Computed values

## BaAlCl<sub>5</sub> [C2/c]
r2SCAN+rVV10 results
electrons per atom (filled shells, Ba 5p): 6.0
band centre from the valence band top (filled shells, Ba 5p): -10.85 eV
electrons per atom (filled shells, Al 3p): 1.4
electrons per atom (filled shells, Cl 3p): 5.6
band centre from the valence band top (filled shells, Cl 3p): -1.64 eV

## C<sub>8</sub>H<sub>24</sub>Cl<sub>2</sub>N<sub>2</sub>O [C2/c]
r2SCAN+rVV10 results
electrons per atom (filled shells, N 2p): 4.0
band centre from the valence band top (filled shells, N 2p): -6.84 eV
electrons per atom (filled shells, Cl 3p): 5.7
band centre from the valence band top (filled shells, Cl 3p): -0.37 eV

## Y<sub>2</sub>AgZn<sub>3</sub> [Fmmm]
r²SCAN results
electrons per atom (filled shells, Y 4d): 2.5
band centre from the Fermi level (filled shells, Y 4d): -1.91 eV
electrons per atom (filled shells, Ag 4d): 9.7
band centre from the Fermi level (filled shells, Ag 4d): -5.20 eV
electrons per atom (filled shells, Zn 3d): 9.9
band centre from the Fermi level (filled shells, Zn 3d): -7.25 eV

## Cs<sub>4</sub>PbNp<sub>3</sub>O<sub>12</sub> [Im-3m]
r2SCAN+U results
electrons per atom (filled shells, Np 6d): 1.7
band centre from the valence band top (filled shells, Np 6d): -3.00 eV
electrons per atom (filled shells, Np 5f): 3.6
band centre from the valence band top (filled shells, Np 5f): -1.35 eV
electrons per atom (filled shells, O 2p): 4.6
band centre from the valence band top (filled shells, O 2p): -1.86 eV

## C7H4F2O2 [P21/c]
r2SCAN+rVV10 results
electrons per atom (filled shells, F 2p): 5.3
band centre from the valence band top (filled shells, F 2p): -5.75 eV

## BaNb<sub>4</sub>O<sub>5</sub>F [P4/mmm]
r²SCAN results
electrons per atom (filled shells, F 2p): 5.6
band centre from the Fermi level (filled shells, F 2p): -8.52 eV

## Zn<sub>3</sub>MnO<sub>4</sub> [Pmn2<sub>1</sub>]
r2SCAN+U results
electrons per atom (filled shells, Zn 3d): 9.9
band centre from the valence band top (filled shells, Zn 3d): -5.30 eV
electrons per atom (filled shells, Mn 3d): 5.2
band centre from the valence band top (filled shells, Mn 3d): -2.34 eV
electrons per atom (filled shells, O 2p): 5.4
band centre from the valence band top (filled shells, O 2p): -3.74 eV

## LaPd<sub>4</sub>CuSb<sub>2</sub> [R-3m]
r²SCAN results
electrons per atom (filled shells, Cu 3d): 9.8
band centre from the Fermi level (filled shells, Cu 3d): -2.27 eV
electrons per atom (filled shells, Sb 5s): 1.5
band centre from the Fermi level (filled shells, Sb 5s): -10.17 eV
electrons per atom (filled shells, Sb 5p): 3.5
band centre from the Fermi level (filled shells, Sb 5p): -3.79 eV